DFT results

Within r2SCAN+U, sodium europium zinc antimonide (Na2EuZnSb2) (#26) is found to have a mean spins with what they induce (Eu) of 6.98 μB.
Within r2SCAN meta-GGA, magnesium chromium selenide (MgCr2Se4) (#227) is found to have a mean spins with what they induce (Cr) of 3 μB.